Ta4Fe2C (space group Fd-3m) | r2SCAN meta-GGA | absolute local spin moment on Fe including SOC 2.26 μ_B
Sc4Pd5Al (space group P4/mmm) | r2SCAN meta-GGA (remark: metallic, and in good metals electrons carry most of the heat) | ratio of bulk modulus to shear modulus 3.07 | speed of sound (longitudinal) 5.06 km s⁻¹ | transverse elastic wave velocity vt 2.41 km s⁻¹ | mean sound velocity vm 2.71 km s⁻¹ | Debye temperature 313 K | minimum phonon thermal conductivity 0.83 W/mK
RhIrGa2 (space group P4/mmm) | r2SCAN meta-GGA | reflectance (λ = 450 nm) 48 % | reflectance (λ = 550 nm) 47 % | reflectance (λ = 633 nm) 47 % | reflectance (λ = 650 nm) 46 %
CsVHP3O10 (space group C2/c) | r2SCAN+U | single-crystal elastic constant C11 89.0 GPa | single-crystal elastic constant C12 40.2 GPa | single-crystal elastic constant C13 21.4 GPa | single-crystal elastic constant C22 121 GPa | single-crystal elastic constant C23 68.9 GPa | single-crystal elastic constant C33 88.8 GPa